{"compound": "cubic mercury telluride (HgTe)", "space_group": "F-43m, cubic", "method": "Stillinger-Weber (force field)", "conventional cell volume [Å³]": 269.6, "number of atoms in the cell": 8}
{"compound": "rhombohedral InGaSeTe", "space_group": "R3m, rhombohedral", "method": "PET-MAD-S 1.6+D3(BJ) (machine-learned potential)", "conventional cell volume (hexagonal axes) [Å³]": 355.9, "number of formula units Z": 3, "volume per atom [Å³]": 29.66}
{"compound": "SrAl2S4", "space_group": "Cccm", "method": "PET-OMat-S+D3(BJ) (machine-learned potential)", "conventional cell volume [Å³]": 640.1, "number of formula units Z": 4}
{"compound": "Ba2ZrSnO6", "space_group": "P4/mmm", "method": "r2SCAN", "conventional cell volume (10 atoms) [Å³]": 145.0}
{"compound": "rhombohedral K3Ir9In3Sn8", "space_group": "R32, rhombohedral", "method": "r2SCAN", "conventional cell volume (hexagonal axes, 69 atoms) [Å³]": 1666, "volume per atom [Å³]": 24.15}
{"compound": "Sr2CaGa2S5F2", "space_group": "I-4m2", "method": "r²SCAN+rVV10", "conventional cell volume (24 atoms) [Å³]": 509.5, "volume per atom [Å³]": 21.23}
{"compound": "trigonal Zr3Se2Te4", "space_group": "P-3m1, trigonal", "method": "r²SCAN+rVV10", "conventional cell volume [Å³]": 261.7, "number of formula units Z": 1, "volume per atom [Å³]": 29.07}
{"compound": "tetragonal TaMo7", "space_group": "P4/mmm, tetragonal", "method": "r2SCAN", "conventional cell volume (Z = 1) [Å³]": 127.1}
{"compound": "tetragonal Sn13C", "space_group": "I-4m2, tetragonal", "method": "PET-OMat-S (machine-learned potential)", "conventional cell volume (Z = 2) [Å³]": 931.6}
{"compound": "tetragonal BaMgSbH", "space_group": "P4/nmm, tetragonal", "method": "HSE06", "conventional cell volume [Å³]": 205.1, "number of formula units Z": 2, "volume per atom [Å³]": 25.64}
{"compound": "orthorhombic Ga2Al2SbPAs2", "space_group": "Aem2, orthorhombic", "method": "GFN1-xTB (tight binding)", "conventional cell volume [Å³]": 751.7, "number of atoms in the cell": 32, "volume per atom [Å³]": 23.49}
{"compound": "tetragonal RuOs2O6", "space_group": "P42/mnm, tetragonal", "method": "r2SCAN", "conventional cell volume [Å³]": 190.3, "number of formula units Z": 2}
{"compound": "orthorhombic Ti2MoRu3Si3", "space_group": "Amm2, orthorhombic", "method": "BLYP", "conventional cell volume [Å³]": 271.0, "number of atoms in the cell": 18}
{"compound": "trigonal HfCo2P2", "space_group": "P-3m1, trigonal", "method": "PET-OMat-S (machine-learned potential)", "conventional cell volume (Z = 1) [Å³]": 69.48}
{"compound": "Ti2VAlC", "space_group": "P4/mmm", "method": "r2SCAN", "conventional cell volume (5 atoms) [Å³]": 69.60, "volume per atom [Å³]": 13.92}
{"compound": "trigonal NiAs2O6", "space_group": "P-31m, trigonal", "method": "r²SCAN+U", "conventional cell volume [Å³]": 87.84, "number of formula units Z": 1}
{"compound": "trigonal CSi3", "space_group": "P3m1, trigonal", "method": "Tersoff (force field)", "conventional cell volume [Å³]": 115.4, "number of atoms in the cell": 8}
{"compound": "triclinic RbNaCoMnSe3", "space_group": "P-1, triclinic", "method": "r2SCAN", "conventional cell volume [Å³]": 411.2, "number of atoms in the cell": 14}
{"compound": "monoclinic InGa3BNP4", "space_group": "Cm, monoclinic", "method": "HSE06", "conventional cell volume [Å³]": 347.3, "number of formula units Z": 2}
{"compound": "tetragonal CaMgNH", "space_group": "I41md, tetragonal", "method": "PET-OMat-S (machine-learned potential)", "conventional cell volume [Å³]": 217.8, "number of atoms in the cell": 16}
{"compound": "AgP3O8", "space_group": "C2/m", "method": "HSE06", "conventional cell volume [Å³]": 305.1, "number of atoms in the cell": 24}
{"compound": "TiMnP", "space_group": "Pnma", "method": "r2SCAN", "conventional cell volume [Å³]": 155.0, "number of formula units Z": 4, "volume per atom [Å³]": 12.92}
{"compound": "tetragonal Ag4Cl3Br", "space_group": "I-42m, tetragonal", "method": "GFN1-xTB (tight binding)", "conventional cell volume [Å³]": 458.3, "number of formula units Z": 2}
{"compound": "β-lead(II) oxide", "method": "HSE06+D3", "conventional cell volume [Å³]": 147.8, "number of atoms in the cell": 8}